First-principles data

Sn3ZnPt4Ba2 (P-4m2, No. 115) by DFT-r2SCAN -> main component V_zz of the EFG tensor at Ba 2.15 ×10²¹ V/m², EFG asymmetry (Ba) 0.91, magnitude of the Ba quadrupole coupling constant 12.3 MHz, Ba NQR frequency ν_NQR (highest line) 6.93 MHz, main component V_zz of the EFG tensor at Zn 4.23 ×10²¹ V/m², EFG asymmetry (Zn) 0.00